## BaMnCm2S5 (I4/mcm)
r2SCAN results
C$_{11}$: 105 GPa
C$_{12}$: 49.1 GPa
C$_{13}$: 38.7 GPa
C$_{33}$: 116 GPa
C$_{44}$: 32.3 GPa
C$_{66}$: 39.9 GPa

## intermetallic Mg$_{3}$MnRh$_{4}$ (Pmmm, #47)
r2SCAN results
shear modulus: 71.8 GPa
modulus of elasticity in tension: 184 GPa
transverse contraction ratio: 0.28
density: 7.74 g/cc
hydrostatic bulk modulus: 139 GPa
universal elastic anisotropy (A$_{U}$): 0.34

## AgCoO2 (P63/mmc), F on O's site, site 4e at 0 0 0.09
r2SCAN with HSE06 band edges results
remark: further charges may be stable
(+1/0) thermodynamic transition level above the valence band edge: 2.03 eV
(+1/0) thermodynamic transition level below the conduction band edge: 0.73 eV

## copper telluride (Cu$_{3}$Te$_{2}$) (P2$_{1}$/m, #11)
r2SCAN results
ε$_{2}$^inter(0.5 eV): 37
ε$_{2}$^inter(0.75 eV): 22
ε$_{2}$^inter(1 eV): 13
ε$_{2}$^inter(1.25 eV): 7.0
ε$_{2}$^inter(1.5 eV): 4.4
ε$_{2}$^inter(2 eV): 4.9

## cesium rubidium gold fluoride (CsRbAuF$_{6}$) (Cm, #8), (010) biaxial strain, ε = +3%
r2SCAN results
frequency of the lowest Γ-point optical mode (negative values denote imaginary frequencies): 49.81 cm^-1

## cesium zinc hydride (Cs$_{3}$ZnH$_{5}$) (I4/mcm, #140)
r2SCAN results
one-dimensional rms displacement of Cs atoms at 298 K: 0.184 Å
one-dimensional rms displacement of Zn atoms at 298 K: 0.154 Å
one-dimensional rms displacement of H atoms at 298 K: 0.233 Å

## lanthanum yttrium copper oxide (La$_{2}$YCuO$_{6}$) (P2/m, #10)
MS-PBEl results
cell volume per atom: 14 Å³/atom

## sodium hafnium nitride (NaHf$_{2}$N$_{3}$) (P$\bar{3}$m1, #164)
RPA@r2SCAN results
remark: doubtful: it includes the strain energy of another functional's geometry
ΔH$_{f}$: -1.6 eV/atom